r2SCAN meta-GGA run on Sr2Pt2Ga3Sn [Cm] finished: C46 = 1.5 GPa
r2SCAN meta-GGA run on Ga2Th [P6/mmm] finished: C11 = 195 GPa, C12 = 58.3 GPa, C13 = 67.2 GPa, C33 = 141 GPa, C44 = 83.3 GPa
r2SCAN+U run on VZrKF7 [Pnna] finished: C44 = 14.1 GPa, C55 = 33.8 GPa, C66 = 16.0 GPa
r2SCAN meta-GGA run on Pt4Rh4Ti [Cm] finished: C11 = 410 GPa, C12 = 211 GPa, C13 = 163 GPa, C22 = 382 GPa, C23 = 206 GPa, C33 = 431 GPa